## orthorhombic Fe1 Ni1 Pd1 Pt1 [Pmmm, orthorhombic]
PBE results
unit cell volume: 54.68 Å³
number of atoms in the cell: 4
volume per atom: 13.67 Å³

## simple cubic tin
rev-vdW-DF2 results
unit-cell volume: 28.94 Å³
number of atoms in the cell: 1

## tetragonal Pb1 Sn1 Te2 [P4/mmm, tetragonal]
r2SCAN+rVV10 results
conventional cell volume: 132.0 Å³
number of formula units Z: 1

## rhombohedral Co3 Fe1 [R-3m, rhombohedral]
SevenNet-l3i5 (machine-learned potential) results
volume of the unit cell (hexagonal axes, Z = 3): 124.4 Å³